ScZr2N3 (Immm) by r2SCAN with the coupling to phonons → Sommerfeld coefficient γ in r2SCAN 5.38 mJ/(mol K²)
Lu2NS (P6_3/mmc) by r2SCAN with the coupling to phonons → Sommerfeld coefficient γ in r2SCAN 5.16 mJ/(mol K²)